Calculated properties

vdW-DF gives Zr₄Fe₂Pt₂SbAs₃ [C2] (-3% equibiaxial strain in (100)) a calculated direct band gap of 1.377 eV.

r2SCAN+rVV10 predicts that Li₂Hf(BO₃)₂ [P3̄] has a calculated Eg of 5.70 eV.

PET-MAD, harmonic, on a structure that the potential relaxed and DFT didn't predicts that W₃Pb [Pmmn] has a lowest Γ-point optical phonon frequency from a machine-learned potential (negative if imaginary) of -15 cm^-1, a MLIP highest zone-center phonon frequency without the non-analytical correction of 207 cm^-1, a lowest vibrational wavenumber among modes that double the unit cell (machine-learned force field, negative when imaginary) of -29 cm^-1, a most negative phonon frequency (MLIP, 0 if no imaginary modes) of -29 cm^-1 and a MLIP maximum phonon frequency of 207 cm^-1.

r2SCAN+U gives MnAlF₅ [Immm] a Neel temperature of 0.65 K, a mean-field ordering temperature of 4.8 K, a TCW of -6.0 K, a total magnon bandwidth W_mag of 0.55 meV and a largest spin-wave velocity of 0.28 km/s. As measured, MnAlF5 (Ama2) has a Néel temperature of 2.35 K (neutron diffraction). As measured, MnAlF5 (phase not stated) has a Curie-Weiss temperature of -6 K (magnetic susceptibility).